Computed values

(001)-oriented Mg1 O2 Sr1 surface (space group Pnma), 11.4 Å thin film by MACE-MPA-0 (machine-learned potential) -> E_surf 1.08 J/m^2
(100)-oriented Ga1 Te2 Tl1 surface (space group I4/mcm), 4.2 Å thin film by r²SCAN -> E_surf 0.23 J/m^2
ScAu2Al (space group Fm-3m), (110) surface by r²SCAN -> E_surf 1.19 J/m^2
(110)-oriented Bi1 Na1 surface (space group P4/mmm), 12.0 Å thin film by PBE -> E_surf 0.33 J/m^2
(01-12)-oriented hexagonal La₂O₃ surface by r²SCAN -> E_surf 0.87 J/m^2
(101)-oriented defect stannite ZnGa₂S₄ surface, 13.9 Å thin film by PBE+D3(BJ) (remark: doubtful: it includes the strain energy of another functional's geometry) -> E_surf 0.85 J/m^2
alpha-ScHO2 (space group Pnma), (010) surface, 4.9 Å film by MACE-MPA-0+D3(BJ) (machine-learned potential) -> E_surf 1.78 J/m^2
NiZnAs2Te2 (space group Pmn21), (100) surface, 8.7 Å film by PBE (remark: doubtful: it includes the strain energy of another functional's geometry) -> E_surf 0.15 J/m^2
(110)-oriented Ge1 Mo1 Si1 surface (space group I4mm), 6.9 Å thin film by rev-vdW-DF2 (remark: doubtful: it includes the strain energy of another functional's geometry) -> E_surf 2.13 J/m^2
(01-15)-oriented Ca1 Mo2 N3 surface (space group R3m) by r2SCAN+rVV10 -> E_surf 1.79 J/m^2
(110)-oriented ZB InAs surface, 13.1 Å thin film by PBE -> E_surf 0.45 J/m^2; vs lab value: surface energy 0.43 J/m² (single crystal, (110) face, indentation)
RbCaF3 (space group Pm-3m), (100) surface, another cut by r²SCAN -> E_surf 0.56 J/m^2
LiAgO2 (space group Cmme), (110) surface by r2SCAN+rVV10 -> E_surf 0.58 J/m^2
(110)-oriented B1 Pa3 Pb1 surface (space group Pm-3m) by r2SCAN+rVV10 -> E_surf 1.76 J/m^2
(001)-oriented B20 NiSi surface (space group P2₁3), 4.5 Å thin film by PBEsol -> E_surf 1.19 J/m^2
(11-20)-oriented w-BN surface, 7.6 Å thin film by non-SCC DFTB+LJ (tight binding) -> E_surf 1.46 J/m^2